DFT results

PET-MAD-S 1.6 (machine-learned potential) predicts that the point defect Te(Sb) in ordered AlAs0.5Sb0.5 (R-3m) (substituted fraction x = 1/13) has a ΔE_sub of -0.82 eV.
AM05 gives the point defect Sr(Ba) in BaAu2O2 (Fddd) (substituted fraction x = 1/6) (remark: doubtful: it includes the strain energy of another functional's geometry) a ΔE_sub of 0.20 eV.
PBEsol predicts that the point defect Cd(Tl) (next to 3 F and 3 O) in Tl3TeO3F3 (R3) (substituted fraction x = 1/9) has a ΔE_sub of -0.02 eV.
r²SCAN+rVV10 predicts that Li substituting for Na in CsRbNa2S2 (P4mm) (1 in 8) has a ΔE_sub of -0.16 eV.
r²SCAN gives the point defect Cu(Ag) in Nb2MoRu4Ag (P4/mmm) (substituted fraction x = 1/4) a ΔE_sub of -0.80 eV.